{"formula": "NbWRu2Rh2", "sg": "Imm2", "xc": "HSEsol", "cell volume [Å³]": 176.1, "number of atoms in the cell": 12}